Calculated properties

When MgNiO2 (R-3m) is calculated with r2SCAN+U and HSE06, the ε(0) is 10.